First-principles data

With DFT (r2SCAN), we obtain for Ba14SrPt (space group Amm2) a formation energy relative to the convex hull of 73 meV atom⁻¹, a cohesive energy per atom of 2.33 eV/atom, a N(EF) of 0.98 per eV per atom, a bare Sommerfeld coefficient of 37.0 mJ/(mol K²), a ρ of 3.76 g/cm^3 and a formation energy per atom including spin-orbit coupling of -0.075 eV/atom.
Calculations on CsCl-type CoSi (space group Pm-3m) (+1.6% uniaxial deformation along [001], cell otherwise fixed) with PBEsol+DMFT yield a coefficient of the T-linear term in the electronic heat capacity of 7.254 mJ/(mol K²). In the lab, unstrained CoSi (P213) shows a Sommerfeld coefficient of 1.3 mJ/(mol K²).
With r²SCAN+U+rVV10, we obtain for K2AgMnCl6 (space group C2/m) a formation energy relative to the convex hull of 4 meV atom⁻¹, a N(EF) of 0.12 per eV per atom, a bare Sommerfeld coefficient of 2.8 mJ/(mol K²) and a ρ of 3.06 g/cm^3.
With DFT (r2SCAN), we obtain for Sc2TaRu3 (space group Cmmm) a formation energy relative to the convex hull of 0.0 meV atom⁻¹, a cohesive energy per atom of 6.50 eV/atom, a N(EF) of 0.28 per eV per atom, a bare Sommerfeld coefficient of 3.96 mJ/(mol K²), a ρ of 9.89 g/cm^3 and a formation energy per atom including spin-orbit coupling of -0.688 eV/atom.
With DFT (r2SCAN), we obtain for V6RuIr5 (space group Cmmm) a formation energy relative to the convex hull of 64 meV atom⁻¹, a cohesive energy per atom of 6.33 eV/atom, a N(EF) of 0.97 per eV per atom, a bare Sommerfeld coefficient of 27.4 mJ/(mol K²), a ρ of 13.8 g/cm^3 and a formation energy per atom including spin-orbit coupling of -0.498 eV/atom.
With DFT (r2SCAN), we obtain for RhIr2Pt6 (space group Fmmm) a formation energy relative to the convex hull of 54 meV atom⁻¹, a cohesive energy per atom of 5.93 eV/atom, a N(EF) of 1.42 per eV per atom, a bare Sommerfeld coefficient of 30.24 mJ/(mol K²), a ρ of 20.48 g/cm^3 and a formation energy per atom including spin-orbit coupling of 0.043 eV/atom.
With DFT (r2SCAN), we obtain for LaO2 (space group P-1) a CV at 50 K of 14.1 J/(mol K), a CV at 100 K of 33.3 J/(mol K), a CV at 200 K of 54.9 J/(mol K), a CV at 298 K of 63.3 J/(mol K), a CV at 600 K of 71.1 J/(mol K) and a CV at 1000 K of 73.2 J/(mol K).
With first-order quasi-harmonic phonons in HSE06 (with r²SCAN's k-mesh correction), we obtain for CuInSnSe4 (space group I-4) a Reuss bound on the bulk modulus at 300 K calculated with the HSE06 hybrid functional of 28.2 GPa, a HSE06 average coefficient of linear thermal expansion between 300 and 1000 K of 11.8 ppm/°C, a coefficient of linear thermal expansion αL at 300 K, averaged over directions (HSE06 hybrid functional) of 11.4 ppm/°C, an average Grüneisen parameter at 300 K (HSE06) of 0.69, a constant-pressure heat capacity Cp at 300 K (HSE06) of 168.7 J/(mol K) and a (∂P/∂T)_V at 300 K (HSE06) of 1.00 MPa/K.
Calculations on D019 Co3Pt with DFT (r2SCAN) yield a CV at 50 K of 20.0 J/(mol K), a CV at 100 K of 56.0 J/(mol K), a CV at 200 K of 84.8 J/(mol K), a CV at 298 K of 92.4 J/(mol K), a CV at 600 K of 98.0 J/(mol K) and a CV at 1000 K of 99.2 J/(mol K).
With DFT (r2SCAN), we obtain for Ir2S3 (space group R-3c) a vibrational entropy at 50 K of 7.0 J/(mol K), a vibrational entropy at 100 K of 28.5 J/(mol K), a vibrational entropy at 200 K of 75.5 J/(mol K), a vibrational entropy at 298 K of 114.5 J/(mol K), a vibrational entropy at 600 K of 194.0 J/(mol K) and a vibrational entropy at 1000 K of 256.0 J/(mol K). When Ir2S3 (orthorhombic, Pbcn) is measured, the standard entropy is 97 J/(mol K).
With PET-OMAD-S (machine-learned potential), we obtain for Ba2SrS3 (space group P-3m1) a min. optical phonon freq. at Γ (imag. as negative) of 65.17 cm^-1, an average linear CTE at 300 K of 13.76 ppm/°C, a CTE perpendicular to c at 300 K of 12.56 ppm/°C, a CTE ∥ c at 300 K of 16.15 ppm/°C, a thermodynamic Grüneisen parameter γth at 300 K of 1.456 and a Cp(300 K) of 146.34 J/(mol K).
Calculations on Ga5As4Sb (space group I-4m2) with DFT (r2SCAN) yield an average linear CTE at 300 K of 5.927 ppm/°C, a thermodynamic Grüneisen parameter γth at 300 K of 0.745, a Cp(300 K) of 234.1 J/(mol K) and a 298.15 K entropy of 340.2 J/(mol K).
With r²SCAN, quasi-harmonic to first order, at constant pressure, with the electrons' part, if any, we obtain for full-Heusler Mn2TiSi a r2SCAN-calculated heat capacity Cp at 300 K of 91.6 J/(mol K).
With DFT (r2SCAN), we obtain for Mg3BN3 (space group P4/mmm) (at 10 GPa) a 298.15 K entropy of 92.33 J/(mol K).
Calculations on BaAgTe2 (space group P4/nmm) with r²SCAN+rVV10 yield a formation energy relative to the convex hull of 37 meV atom⁻¹, a cohesive energy per atom of 3.69 eV/atom, a N(EF) of 0.12 per eV per atom, a bare Sommerfeld coefficient of 1.12 mJ/(mol K²), a ρ of 6.67 g/cm^3 and a formation energy per atom including spin-orbit coupling of -1.082 eV/atom.
With DFT (r2SCAN), we obtain for LaNiRh2Ga4 (space group R-3m) a formation energy relative to the convex hull of 58 meV atom⁻¹, a cohesive energy per atom of 4.52 eV/atom, a N(EF) of 0.45 per eV per atom, a bare Sommerfeld coefficient of 8.48 mJ/(mol K²) and a ρ of 8.35 g/cm^3.